Simulation summary

Q: What does DFT-LDA give for cubic VRu2Si (space group Fm-3m) (remark: not the ground state)?
A: The density of states within about 0.2 eV of the Fermi level is 1.046 states/eV per atom, the mean Fermi velocity is 1.880 10⁵ m/s, the spin polarisation near the Fermi level is 44.77 % and the largest spin moment on one atom is 0.569 μB.

Task: estimate the r2SCAN meta-GGA result for orthorhombic GdVB4 (space group Pbam).
Answer: plasma frequency 1.98 eV, rms Fermi velocity 2.72 ×10⁵ m/s, resistivity times mean free path 36.8 ×10⁻¹⁶ Ω m², lowest plasma frequency 1.59 eV, highest plasma frequency 2.41 eV and resistivity times mean free path along best axis 25.1 ×10⁻¹⁶ Ω m²

Q: What does r2SCAN+rVV10 give for trigonal K3SrMg2Cl9 (space group P-3m1)?
A: The mean electron mass is 0.46 m_e.

Q: What does r2SCAN+SOC give for electrons in C10H14CdN4O4 (space group P-1)?
A: The Seebeck coefficient at 300 K (doping 1e+18 per cm³) is -691 μV/K, the Seebeck coefficient at 300 K (doping 1e+19 per cm³) is -493 μV/K, the Seebeck coefficient at 300 K (doping 1e+20 per cm³) is -294 μV/K and the Seebeck coefficient at 300 K (doping 1e+21 per cm³) is -98 μV/K.

Task: estimate the HSE06 hybrid DFT result for Sc4AsSe3 (space group Cmmm) (+3% biaxial strain in the (001) plane, other dimensions held).
Answer: computed band gap 0.00 eV

Q: What does r2SCAN+rVV10 give for cubic La3GaO (space group Pm-3m)?
A: The elastic constant (C11) is 145 GPa, the elastic constant (C12) is 40.3 GPa and the elastic constant (C44) is 34.0 GPa.

Task: estimate the r2SCAN meta-GGA result for trigonal Sc3SnCN (space group P-3m1).
Answer: nearest neighbours (Sc–C) 2.20 Å, nearest neighbours (Sc–N) 2.21 Å and nearest neighbours (Sc–Sn) 3.12 Å

Task: estimate the r2SCAN+rVV10 result for the PbZrO3(001)/Ba2OTe(001) interface.
Answer: work of separation 0.657 J/m², shortest distance across 2.72 Å and interface dipole 0.570 eV

Q: What does r2SCAN meta-GGA give for orthorhombic Sc2ZrRu3Ge3 (space group Amm2)?
A: The plasma frequency is 3.48 eV, the rms Fermi velocity is 4.49 ×10⁵ m/s, the resistivity times mean free path is 19.2 ×10⁻¹⁶ Ω m², the lowest plasma frequency is 1.17 eV, the highest plasma frequency is 5.71 eV and the resistivity times mean free path along best axis is 7.38 ×10⁻¹⁶ Ω m².

Q: What does r2SCAN+rVV10 give for In2SbAs (space group P-4m2)?
A: The density is 5.65 g/cm³, the energy above competing phases is 23 meV/atom, the cohesive energy is 3.05 eV/atom and the states at Fermi level is 0.00 per eV per atom.

Task: estimate the r2SCAN meta-GGA result for orthorhombic LiTiF5 (space group Immm).
Answer: distance to the next valence band 0.37 eV

Task: estimate the HSE06+SOC result for negative charge carriers (e⁻) in rock salt rubidium chloride.
Answer: Seebeck coefficient at 300 K (doping 1e+18 per cm³) -383 μV/K, Seebeck coefficient at 300 K (doping 1e+19 per cm³) -194 μV/K and Seebeck coefficient at 300 K (doping 1e+20 per cm³) -59 μV/K

Task: estimate the r2SCAN meta-GGA result for cubic MnRhPdGa (space group F-43m).
Answer: energy of formation -0.64 eV/atom

Task: estimate the r2SCAN+rVV10 result for monoclinic Cs3GaSe3 (space group P21/c).
Answer: mean Bader charge (Cs) 0.78 e, mean Bader charge (Ga) 1.04 e and mean Bader charge (Se) -1.12 e

Task: estimate the r2SCAN+rVV10 result for the Ir(100)/LaCuOS(102) interface.
Answer: shortest distance across 2.01 Å and interface dipole 2.14 eV

Task: estimate the r2SCAN meta-GGA result for rhombohedral Ta3C2 (space group R-3m).
Answer: net moment 0.00 μB/atom